Calculations on As4 Li2 Na3 Nb1 Ni1 Sr1 (space group #6) with r2SCAN+rVV10 yield a volume of the unit cell of 258.0 Å³, a number of atoms in the cell of 12 and a volume per atom of 21.50 Å³.
Calculations on Al1 H4 I1 Sr1 (space group #2) with r2SCAN meta-GGA yield a cell volume (14 atoms) of 287.8 Å³.
Calculations on Mg1 Ni1 Sc2 (space group #123) with BEEF-vdW yield a volume of the unit cell of 76.26 Å³ and a number of atoms in the cell of 4.
With r2SCAN meta-GGA, we obtain for O19 Si8 Tl2 Zn2 (space group #5) a unit-cell volume (Z = 2) of 845.1 Å³.
With PET-OMAD-S (machine-learned potential), we obtain for Al1 Ga1 P2 (space group #11) a cell volume of 163.9 Å³ and a number of formula units Z of 2.
Calculations on Na3Sc2RhO6 (space group C2/m) with r2SCAN meta-GGA yield a conventional cell volume (Z = 2) of 269.8 Å³.
With r2SCAN meta-GGA, we obtain for digallium trisulfide (Ga2S3) (space group #44) a volume of the conventional unit cell (Z = 2) of 219.7 Å³ and a volume per atom of 21.97 Å³.
Calculations on Ca4 P2 Se1 (space group #122) with r2SCAN meta-GGA yield a volume of the unit cell of 674.8 Å³ and a number of atoms in the cell of 28.